Task: estimate the r2SCAN result for Cu14Ni3La2 [R-3m, rhombohedral].
Answer: unit cell volume (hexagonal axes) 783.2 Å³ and number of formula units Z 3